## AuZr2ScN (P4/mmm)
r²SCAN results
volume of the unit cell: 86.25 Å³
number of atoms in the cell: 5

## ZnIr2Co (Fm-3m)
r²SCAN results
volume of the unit cell (16 atoms): 214.2 Å³

## Pd5Hf (C2/m)
r²SCAN results
volume of the unit cell: 186.7 Å³
number of formula units Z: 2

## Ge3Si2C (P3m1)
r²SCAN results
volume of the unit cell (6 atoms): 108.1 Å³

## ZnAg4Sc5 (P4/mmm)
HSE06 results
volume of the unit cell: 199.5 Å³
number of atoms in the cell: 10

## CoFeZrSc (P4mm)
r²SCAN results
volume of the unit cell (4 atoms): 61.55 Å³

## CuPt (P3m1)
LDA results
volume of the unit cell: 78.91 Å³
number of atoms in the cell: 6

## La2AuNi2 (Immm)
PBEsol results
volume of the unit cell (10 atoms): 200.4 Å³
volume per atom: 20.04 Å³

## Bi2O3 (Ia-3)
r²SCAN results
volume of the unit cell (Z = 16): 1372 Å³
volume per atom: 17.15 Å³

## Ca2NF (I4_1/amd)
r2SCAN+rVV10 results
volume of the unit cell (16 atoms): 241.1 Å³

## Al2Be2O5 (P222_1)
r²SCAN results
volume of the unit cell: 330.7 Å³
number of formula units Z: 2

## CoAg3F6 (P2_1/c)
r2SCAN+U results
volume of the unit cell: 273.4 Å³
number of formula units Z: 2

## TaNb5Ru2 (I4/mmm)
HISS results
volume of the unit cell: 266.5 Å³
number of formula units Z: 2

## Pb2LiNaCl6 (R3)
r²SCAN results
volume of the unit cell (hexagonal axes): 796.8 Å³
number of atoms in the cell: 30
volume per atom: 26.56 Å³

## AlAgZr (Amm2)
HSE06 results
volume of the unit cell: 112.0 Å³
number of formula units Z: 2
volume per atom: 18.66 Å³

## NiSbO5P (P2_12_12_1)
r2SCAN+U+rVV10 results
volume of the unit cell: 384.0 Å³
number of formula units Z: 4